ScNi12 (space group I4/mmm); r²SCAN; E_above_hull 55 meV per atom; cohesive energy 4.68 eV per atom; Fermi-level density of states 1.40 per eV per atom; unenhanced Sommerfeld coefficient γ 42.9 mJ/(mol K²); density ρ 8.33 g/cc
EuCoN$_{3}$ (europium cobalt nitride) (space group C2/m, no. 12); r²SCAN; E_above_hull 30 meV per atom; cohesive energy 4.71 eV per atom; Fermi-level density of states 0.22 per eV per atom; unenhanced Sommerfeld coefficient γ 2.65 mJ/(mol K²); density ρ 5.54 g/cc
Ca5PdGa2 (space group I4/mcm); r²SCAN; E_above_hull 61 meV per atom; cohesive energy 2.96 eV per atom; Fermi-level density of states 0.65 per eV per atom; unenhanced Sommerfeld coefficient γ 12.24 mJ/(mol K²); density ρ 3.31 g/cc
La$_{3}$Pt$_{2}$Sn$_{3}$ intermetallic (space group Cmcm, no. 63); r²SCAN; E_above_hull 13 meV per atom; cohesive energy 5.20 eV per atom; Fermi-level density of states 0.33 per eV per atom; unenhanced Sommerfeld coefficient γ 6.32 mJ/(mol K²); density ρ 9.19 g/cc; formation energy with SOC -1.077 eV per atom
Zr$_{8}$Co$_{2}$RhCu intermetallic (space group C222, no. 21); r²SCAN; E_above_hull 47 meV per atom; cohesive energy 5.61 eV per atom; Fermi-level density of states 1.02 per eV per atom; unenhanced Sommerfeld coefficient γ 28.8 mJ/(mol K²); density ρ 7.39 g/cc
Ti$_{5}$NbIn$_{6}$ intermetallic (space group Immm, no. 71); r²SCAN; E_above_hull 7 meV per atom; cohesive energy 3.92 eV per atom; Fermi-level density of states 0.53 per eV per atom; unenhanced Sommerfeld coefficient γ 15.0 mJ/(mol K²); density ρ 7.37 g/cc
CePt$_{2}$In$_{2}$ intermetallic (space group P2$_{1}$/m, no. 11); r²SCAN; E_above_hull 0.0 meV per atom; cohesive energy 4.94 eV per atom; Fermi-level density of states 0.66 per eV per atom; unenhanced Sommerfeld coefficient γ 7.80 mJ/(mol K²); density ρ 11.95 g/cc; formation energy with SOC -0.886 eV per atom
La$_{2}$Mg$_{3}$Ag$_{2}$ intermetallic (space group C2/m, no. 12); r²SCAN; E_above_hull 10 meV per atom; cohesive energy 2.92 eV per atom; Fermi-level density of states 0.64 per eV per atom; unenhanced Sommerfeld coefficient γ 10.64 mJ/(mol K²); density ρ 5.22 g/cc
Ru$_{5}$Pt$_{7}$ intermetallic (space group Cm, no. 8); r²SCAN; E_above_hull 13 meV per atom; cohesive energy 5.96 eV per atom; Fermi-level density of states 0.88 per eV per atom; unenhanced Sommerfeld coefficient γ 25.0 mJ/(mol K²); density ρ 17.82 g/cc; formation energy with SOC -0.012 eV per atom
La$_{2}$Ag$_{3}$Zn$_{2}$ intermetallic (space group Cmcm, no. 63); r²SCAN; E_above_hull 52 meV per atom; cohesive energy 3.05 eV per atom; Fermi-level density of states 0.71 per eV per atom; unenhanced Sommerfeld coefficient γ 11.69 mJ/(mol K²); density ρ 7.53 g/cc
CaCuAg2Al2 (space group Cmmm); r²SCAN; E_above_hull 39 meV per atom; cohesive energy 3.42 eV per atom; Fermi-level density of states 0.32 per eV per atom; unenhanced Sommerfeld coefficient γ 4.50 mJ/(mol K²); density ρ 5.61 g/cc
TaPd$_{9}$Ga$_{2}$ intermetallic (space group P4/mmm, no. 123); r²SCAN; E_above_hull 10 meV per atom; cohesive energy 4.73 eV per atom; Fermi-level density of states 0.37 per eV per atom; unenhanced Sommerfeld coefficient γ 10.4 mJ/(mol K²); density ρ 11.9 g/cc; formation energy with SOC -0.512 eV per atom
2H-NbTe2 (space group P63/mmc); r²SCAN+rVV10; E_above_hull 0.0 meV per atom; cohesive energy 4.47 eV per atom; Fermi-level density of states 0.47 per eV per atom; unenhanced Sommerfeld coefficient γ 3.33 mJ/(mol K²); density ρ 7.02 g/cc; formation energy with SOC -0.538 eV per atom; vs experiment: NbTe2 (C2/m): Sommerfeld coefficient 3 mJ/(mol K²), density 7.6 g/cm³
NiPd$_{4}$Pt$_{4}$ intermetallic (space group I4/mmm, no. 139); r²SCAN; E_above_hull 38 meV per atom; cohesive energy 4.90 eV per atom; Fermi-level density of states 1.18 per eV per atom; unenhanced Sommerfeld coefficient γ 24.93 mJ/(mol K²); density ρ 15.86 g/cc; formation energy with SOC -0.033 eV per atom
Ba$_{2}$AgZnN (barium silver zinc nitride) (space group P2$_{1}$/m, no. 11); r²SCAN+rVV10; E_above_hull 75 meV per atom; cohesive energy 3.22 eV per atom; Fermi-level density of states 0.53 per eV per atom; unenhanced Sommerfeld coefficient γ 6.30 mJ/(mol K²); density ρ 5.69 g/cc
Sr$_{6}$PdAg$_{2}$ intermetallic (space group P2$_{1}$/c, no. 14); r²SCAN; E_above_hull 25 meV per atom; cohesive energy 2.56 eV per atom; Fermi-level density of states 0.66 per eV per atom; unenhanced Sommerfeld coefficient γ 13.95 mJ/(mol K²); density ρ 3.99 g/cc